Computed values

Calculations on Y2Ti2GeSi (P4mm) with SCAN yield a formation energy of -0.75 eV/atom.
With DFT-r2SCAN, we obtain for Y10RhCd3 (P6_3/mmc, No. 194) a formation energy of -0.35 eV/atom.